Calculated properties

Task: estimate the GW (G₀W₀@r2SCAN) result for Cu2CdSiSe3S [Cm].
Answer: renormalisation factor Z at the valence-band maximum 0.71 and QP renormalization factor Z_CBM 0.78

Q: What does GW (G₀W₀@r2SCAN) give for double perovskite La2MgZrO6?
A: The renormalisation factor Z at the valence-band maximum is 0.77 and the QP renormalization factor Z_CBM is 0.80.

Task: estimate the GW (G₀W₀@HSE06) result for AgCuIn2Te2Se2 [C2].
Answer: renormalisation factor Z at the valence-band maximum 0.75 and QP renormalization factor Z_CBM 0.79

Task: estimate the GW (G₀W₀@r2SCAN) result for CuGaCl4 [P-42c].
Answer: renormalisation factor Z at the valence-band maximum 0.70 and QP renormalization factor Z_CBM 0.82

Task: estimate the GW (G₀W₀@r2SCAN) result for ordered GaSb0.125As0.875 [F-43m].
Answer: renormalisation factor Z at the valence-band maximum 0.76, QP renormalization factor Z_CBM 0.77 and calculated Eg^SOC 0.84 eV

Task: estimate the GW (G₀W₀@HSE06) result for AgCuIn2Se4 [I-4].
Answer: renormalisation factor Z at the valence-band maximum 0.74 and QP renormalization factor Z_CBM 0.78